Q: What does r²SCAN+rVV10 give for a-ZrO2–HfO2–Y2O3 (57.1 mol% ZrO2, 28.6 mol% HfO2, 14.3 mol% Y2O3) (remark: a learned potential made the glass)?
A: The harmonic heat capacity (100 K) is 0.155 J/(g K), the harmonic heat capacity (150 K) is 0.240 J/(g K), the harmonic heat capacity (200 K) is 0.305 J/(g K), the harmonic heat capacity (250 K) is 0.353 J/(g K), the harmonic heat capacity (300 K) is 0.387 J/(g K) and the harmonic heat capacity (400 K) is 0.429 J/(g K).

Task: estimate the DFT-r2SCAN result for the (001) surface of LaTmO3 (Pnma) (ending in 2 O over O) (remark: 4f levels left out).
Answer: filled surface states above valence top 0.26 eV, empty surface states below conduction bottom 0.96 eV and tensile surface stress averaged over directions 2.0 N/m

Q: What does r²SCAN+U give for Rb4U3NbO12 (Im-3m)?
A: The electron density of states mass is 11 m_e, the effective density of conduction states at 300 K is 8.6e+20 per cm³, the distance to the next conduction band of its spin is 0.00 eV, the hole density of states mass is 46 m_e, the effective density of valence states at 300 K is 7.9e+21 per cm³ and the distance to the next valence band of its spin is 0.00 eV.

Task: estimate the r²SCAN shifted to the HSE06 gap result for AgAuF6 (P312).
Answer: refractive index at long wavelengths 2.82, electronic permittivity 7.93, refractive index at 589 nm 2.60, birefringence at long wavelengths 0.454, birefringence at 589 nm 0.316 and onset of direct absorption at 1 per μm 1.54 eV

Q: What does r²SCAN+rVV10 with HSE06 band edges give for the N_Te defect in AgAlCd2Te4 (I-42m) (at the defect's most favorable μ limit)?
A: The formation energy with Fermi level in mid gap is 3.64 eV.

Task: estimate the r²SCAN+U result for Ba4Nb3O12Ti (Im-3m).
Answer: field gradient Vzz (Ba) -2.21 ×10²¹ V/m², field gradient's asymmetry (Ba) 0.00, quadrupole coupling size (Ba) 12.6 MHz, highest NQR line (Ba) 6.30 MHz, field gradient Vzz (Ti) 0.00 ×10²¹ V/m² and field gradient Vzz (Nb) -0.31 ×10²¹ V/m²

Q: What does r²SCAN with HSE06 band edges give for the F_O defect in B4BaBi2O10 (P21/c) (reduced coordinates (0.44, 0.12, 0.41), position 4e)?
A: The unpaired electrons (charge +1) is 0.00, the unpaired electrons (charge 0) is 1 and the unpaired electrons (charge -1) is 0.00.

Task: estimate the r²SCAN+rVV10 result for C13H12CuN2O8 (P-1).
Answer: net moment 0.0 μB/atom

Task: estimate the DFT (LDA) result for GaAlNAs (P3m1) (at 9 GPa).
Answer: calculated band gap 0.0 eV

Task: estimate the DFT-r2SCAN result for Al2La2Ni15 (R-3m).
Answer: volume 13 Å³/atom

Q: What does DFT-r2SCAN give for V4CrRh (Cm)?
A: The energy of formation is -0.2 eV/atom.

Q: What does DFT-r2SCAN give for WNF (Pnma)?
A: The energy of formation is -1.0 eV/atom.

Q: What does DFT-r2SCAN give for a random mixed crystal of (LuxGd1−x)2O3 (x = 0.125) (Ia-3)?
A: The mixing energy is 3.8 meV/atom, the interaction parameter is 0.086 eV per shared site, the net spin moment is 0.00 μB/atom, the density is 7.86 g/cm³ and the volume above Vegard's law is 0.0 %.

Q: What does r²SCAN+DMFT at 600 K with J = 0.5 eV and a fixed double counting give for Mn3Al10 (P63/mmc) (j: 0.5, double counting: fixed, bands: r2scan, kelvin: 600)?
A: The magnetic ions' share of the states at the poorer edge of the gap by DMFT, taken as 0 if there is no gap or a wide band sets it is 0.00 %.

Task: estimate the DFT-r2SCAN result for BiSn4Sr3 (I4/mcm).
Answer: band centre from the Fermi level (filled shells, Bi 6p) -1.18 eV

Q: What does DFT-r2SCAN give for Pt2HfGe (Cmcm)?
A: The calculated band gap is 0.0 eV.

Task: estimate the DFT-PBEsol result for Ba2GaNbO6 (Fm-3m) (remark: without LO-TO splitting).
Answer: top optical phonon 767 cm-1

Q: What does r²SCAN and r²SCAN+rVV10 give for ε-GaSe?
A: The highest polar longitudinal frequency is 252 cm-1.

Task: estimate the DFT-r2SCAN result for Ni4P4Ti3 (Pm).
Answer: permittivity at 633 nm (ε1) 5.3 and permittivity at 633 nm (ε2) 22

Q: What does DFT-r2SCAN give for GaGe2Ru3Sc3 (P-62m)?
A: The states at the Fermi level per eV per atom of its element (Sc 3d) is 0.38, the states at the Fermi level per eV per atom of its element (Ru 4d) is 0.46, the states at the Fermi level per eV per atom of its element (Ga 4s) is 0.017, the states at the Fermi level per eV per atom of its element (Ga 4p) is 0.19, the states at the Fermi level per eV per atom of its element (Ge 4s) is 0.006 and the states at the Fermi level per eV per atom of its element (Ge 4p) is 0.34.

Task: estimate the DFT-r2SCAN result for PaS4U (I41/amd).
Answer: electrons per atom (filled shells, Pa 6d) 2.5, electrons per atom (filled shells, Pa 5f) 1.7, band centre from the Fermi level (filled shells, Pa 5f) -2.26 eV, electrons per atom (filled shells, U 6d) 2.1, electrons per atom (filled shells, U 5f) 3.1 and band centre from the Fermi level (filled shells, U 5f) -0.56 eV

Task: estimate the DD-RSH-CAM result for the N_O defect in FMoO4Tm (C2/m) (Wyckoff 8j, x = 0.21, y = 0.31, z = 0.16) (remark: 4f levels left out).
Answer: transition level above valence band (+2/+1) 2.72 eV, transition level below conduction band (+2/+1) 4.60 eV, transition level above valence band (+1/0) 3.12 eV, transition level below conduction band (+1/0) 4.20 eV, transition level above valence band (0/-1) 4.04 eV and transition level below conduction band (0/-1) 3.28 eV

Q: What does DFT-PBEsol give for TiTaCu2Ge4 (P4mm)?
A: The bulk modulus is 148 GPa.

Q: What does DFT-r2SCAN give for BeO4Zn3 (Pmn21)?
A: The bulk over shear modulus is 2.74, the longitudinal sound speed is 6.74 km/s, the transverse sound speed is 3.34 km/s, the mean sound speed is 3.75 km/s, the Debye temperature is 513 K and the minimum lattice thermal conductivity is 1.6 W/(m K).